| crystal | space group | case | theory | remark | result |
|---|---|---|---|---|---|
| BiAsSe3 | R3m | Se vacancy, site 3a at 0 0 0.82, in the growth that favours it most | r2SCAN+rVV10 with HSE06 band edges | further charges may be stable | formation energy with Fermi level in mid gap 0.03 eV |
| Ca5CoO6 | C2/m | - | r2SCAN+U | - | site moments (Co) 2.67 μB |
| Zn2Cd4MgTe7 | Imm2 | - | HSE06 | - | computed band gap 1.82 eV |
| NbTaHf | Imma | - | HISS+SOC | - | density of states within about 0.2 eV of the Fermi level 1.349 states/eV per atom |